r²SCAN gives Co2Sn5 (C2/c) an orbital-resolved DOS at E_F for Co 3d (eV⁻¹ per Co atom) of 0.78, an orbital-resolved DOS at E_F for Sn 5s (eV⁻¹ per Sn atom) of 0.064 and an orbital-resolved DOS at E_F for Sn 5p (eV⁻¹ per Sn atom) of 0.30.
r2SCAN+rVV10 gives the hafnium iodide HfI3 (No. 193) an orbital-resolved DOS at E_F for Hf 5d (eV⁻¹ per Hf atom) of 0.96 and an orbital-resolved DOS at E_F for I 5p (eV⁻¹ per I atom) of 0.094.
r²SCAN gives LaCo2Zn9 intermetallic (No. 141) an orbital-resolved DOS at E_F for La 5d (eV⁻¹ per La atom) of 0.87, an orbital-resolved DOS at E_F for La 4f (eV⁻¹ per La atom) of 0.099, an orbital-resolved DOS at E_F for Co 3d (eV⁻¹ per Co atom) of 1.10 and an orbital-resolved DOS at E_F for Zn 3d (eV⁻¹ per Zn atom) of 0.010.
r²SCAN gives Sc2CuAl (Fm-3m) an orbital-resolved DOS at E_F for Sc 3d (eV⁻¹ per Sc atom) of 0.88, an orbital-resolved DOS at E_F for Cu 3d (eV⁻¹ per Cu atom) of 0.17 and an orbital-resolved DOS at E_F for Al 3p (eV⁻¹ per Al atom) of 0.28.
r²SCAN gives Rh2Zn13 intermetallic (No. 2) an orbital-resolved DOS at E_F for Rh 4d (eV⁻¹ per Rh atom) of 0.49 and an orbital-resolved DOS at E_F for Zn 3d (eV⁻¹ per Zn atom) of 0.007.
r²SCAN predicts that UPd2Ge2 (I4/mmm) has an orbital-resolved DOS at E_F for U 6d (eV⁻¹ per U atom) of 0.55, an orbital-resolved DOS at E_F for U 5f (eV⁻¹ per U atom) of 1.14, an orbital-resolved DOS at E_F for Pd 4d (eV⁻¹ per Pd atom) of 0.35, an orbital-resolved DOS at E_F for Ge 4s (eV⁻¹ per Ge atom) of 0.048 and an orbital-resolved DOS at E_F for Ge 4p (eV⁻¹ per Ge atom) of 0.32.
r²SCAN gives the strontium nickel silicide SrNi5Si3 (No. 63) an orbital-resolved DOS at E_F for Sr 4d (eV⁻¹ per Sr atom) of 0.32, an orbital-resolved DOS at E_F for Ni 3d (eV⁻¹ per Ni atom) of 0.46 and an orbital-resolved DOS at E_F for Si 3p (eV⁻¹ per Si atom) of 0.32.
r2SCAN+rVV10 predicts that the lanthanum yttrium telluride LaY3Te4 (No. 65) has an orbital-resolved DOS at E_F for La 5d (eV⁻¹ per La atom) of 0.88, an orbital-resolved DOS at E_F for La 4f (eV⁻¹ per La atom) of 0.26, an orbital-resolved DOS at E_F for Y 4d (eV⁻¹ per Y atom) of 0.94, an orbital-resolved DOS at E_F for Te 5s (eV⁻¹ per Te atom) of 0.008 and an orbital-resolved DOS at E_F for Te 5p (eV⁻¹ per Te atom) of 0.079.